Computed values

| compound | symmetry | method | remark | result |
|---|---|---|---|---|
| CaWO4 | I41/amd | r²SCAN | - | unit-cell volume (24 atoms) 360.7 Å³; volume per atom 15.03 Å³ |
| MoTiZrN$_3$ | Pm, #6 | MACE-MPA-0 (machine-learned potential) | - | unit-cell volume 129.5 Å³; number of atoms in the cell 12 |
| R8 Si | R-3 | PET-OMAD-S (machine-learned potential) | - | unit-cell volume (hexagonal axes, 24 atoms) 423.0 Å³; volume per atom 17.63 Å³ |
| ZnCdS$_2$ | P3m1, #156 | PBEsol | - | unit-cell volume 350.9 Å³; number of formula units Z 4 |
| rhombohedral lead zirconate | R3m, #160 | r²SCAN | - | unit-cell volume (hexagonal axes) 221.1 Å³; number of atoms in the cell 15 |
| Li2ScPaSe4 | P2/m | r²SCAN | - | unit-cell volume 177.1 Å³; number of atoms in the cell 8 |
| Pd$_3$Ti | I4/mmm, #139 | HSE06 | - | unit-cell volume (Z = 2) 118.2 Å³ |
| FeCrNa$_6$Si$_2$C$_2$O$_{14}$ | Pm, #6 | PET-OMat-S+D3(BJ) (machine-learned potential) | not the ground state | unit-cell volume 303.4 Å³; number of atoms in the cell 26 |
| AlTaO4 | P-4m2 | r²SCAN | - | unit-cell volume (6 atoms) 59.02 Å³ |
| Sn2PbSi | R3m | PBEsol | - | unit-cell volume (hexagonal axes, Z = 3) 387.6 Å³; volume per atom 32.30 Å³ |
| ErCo2Zn2C | P4/mmm | r²SCAN | - | unit-cell volume 78.78 Å³; number of atoms in the cell 6 |
| antifluorite lithium telluride | - | r2SCANh | - | unit-cell volume 276.1 Å³; number of atoms in the cell 12 |
| Tl2Ni3S4 | Fmmm | r2SCAN+rVV10 | - | unit-cell volume (36 atoms) 715.7 Å³ |
| Mn$_2$HgSSe$_2$ | Imm2, #44 | MACE-MPA-0 (machine-learned potential) | - | unit-cell volume (Z = 2) 316.1 Å³ |
| MnCrNb$_2$ | Fm-3m, #225 | MACE-MPA-0 (machine-learned potential) | - | unit-cell volume (Z = 4) 235.0 Å³; volume per atom 14.69 Å³ |
| InCu$_2$Ni$_2$Sb | P-6m2, #187 | PET-OMat-S (machine-learned potential) | - | unit-cell volume (6 atoms) 88.76 Å³ |
| Ga$_2$Ni$_2$La | I4/mmm, #139 | MACE-MPA-0 (machine-learned potential) | - | unit-cell volume 181.3 Å³; number of atoms in the cell 10 |
| titanium dioxide(B) | C2/m, #12 | PET-OMat-S (machine-learned potential) | - | unit-cell volume 293.5 Å³; number of formula units Z 8; volume per atom 12.23 Å³ |
| HfSc$_2$MgO | P4/mmm, #123 | MACE-MPA-0 (machine-learned potential) | - | unit-cell volume 91.81 Å³; number of atoms in the cell 5 |
| Sb$_{16}$Te$_3$ | R-3m, #166 | r2SCAN+D4 | - | unit-cell volume (hexagonal axes, 57 atoms) 1784 Å³; volume per atom 31.29 Å³ |
| zinc-blende mercury selenide | - | PBEsol | - | unit-cell volume (Z = 4) 232.1 Å³ |
| Hf3O3N2 | Cmcm | HSE06 | - | unit-cell volume (32 atoms) 447.0 Å³ |
| ordered Cs$_{0.5}$Rb$_{0.5}$InCl$_3$ | Cm, #8 | r²SCAN | - | unit-cell volume (20 atoms) 744.2 Å³; volume per atom 37.21 Å³ |
| In$_2$RhZr$_2$Li | P4/mmm, #123 | r²SCAN | - | unit-cell volume (6 atoms) 115.0 Å³ |